formula  symmetry  case  method  remark  result
tetragonal Zn2InAl2 (100)  I4/mmm  7.9 Å film  BEEF-vdW  -  calculated energy band gap 0.00 eV
film of fcc Al(110) on monoclinic PbTi3O7(100), fit 3  -  -  r²SCAN+rVV10 with HSE06 band edges  this method failed a lab check: a barrier's change between two metals on one substrate  Schottky barrier Φn 0.532 eV; Schottky barrier Φp 2.75 eV
triclinic C10H16N6O4S  P-1  -  r²SCAN+rVV10  -  effective hole mass parallel to b 1.2 mₑ; effective mass of holes at 2° to the bc-plane normal 47 mₑ
triclinic Ag3SbF12  P-1  neutral missing fluorine atom (v_F) (site 1 of 6), 32-atom cell  r²SCANh  -  calculated width of the largest electronic gap close to EF 1.369 eV; calculated HOMO-LUMO energy gap ΔEHL 1.236 eV; net magnetic moment of the simulation cell (spin only) 1 Bohr magnetons; highest spin moment of any atom 0.591 Bohr magnetons
Nd2H2I3Br  P3m1  -  r²SCAN+rVV10  4f levels left out  calculated direct band gap 3.55 eV; calculated energy gap including spin-orbit interaction 3.19 eV; calculated smallest direct gap including spin–orbit coupling (SOC) 3.39 eV
tetragonal Hf2ZrPt4Sb4  I-42m  electrons as charge carriers  HSE06+SOC  -  largest ratio of power factor to scattering time at 300 K 17 ×10¹⁰ W/(m K² s); largest ratio of power factor to scattering time at 600 K 48 ×10¹⁰ W/(m K² s); largest ratio of power factor to scattering time at 900 K 74 ×10¹⁰ W/(m K² s)
orthorhombic (H3O)Cl·5H2O  Pbcm  -  r²SCAN+rVV10 shifted to the HSE06 gap  -  photon energy at which the direct absorption coefficient reaches 1 μm⁻¹ 6.87 eV; calculated absorption threshold measured from the band-gap energy 0.09 eV; photon energy at which the direct absorption coefficient reaches 10 μm⁻¹ 7.76 eV; α at 589 nm (direct transitions only) 0.00 per μm; ideal solar cell efficiency for a 0.5 μm thick absorber with direct absorption only 0.0 %
rhombohedral HfZrVS6  R3  -  rev-vdW-DF2  -  average volume per atom 20.4 A^3/atom